DFT results

crystal; symmetry; method; avg. imaginary dielectric constant from band-to-band transitions (800–2500 nm); ⟨σ_abs⟩/V over the 700–1350 nm band for a small sphere in H₂O [μm² per μm³]; ⟨σ_abs⟩/V over the 400–700 nm band for a small sphere in H₂O [μm² per μm³]
Nd2Hg5; Ibam, #72; r²SCAN; 45.5; 4.6; 15.4
CuAl2-type FeGe2; -; r²SCAN; 39.8; 2.74; 7.3
Ti3SiN2; P6_3/mmc, #194; r²SCAN; 57.5; 2.7; 19.3